Calculated properties

GaNbRh2 (No. 225) was studied in r²SCAN, where its unit-cell volume equals 239.2 Å³ and its number of formula units Z equals 4.

Al2InP3 (No. 36) was studied in GGA-PBE, where its conventional cell volume (Z = 4) equals 539.5 Å³.

Bi3In13 (No. 38) was studied in r²SCAN, where its unit cell volume (Z = 2) equals 891.8 Å³.

Fe2O9W2 (No. 36) was studied in r²SCAN+U, where its unit cell volume equals 745.2 Å³ and its number of formula units Z equals 4.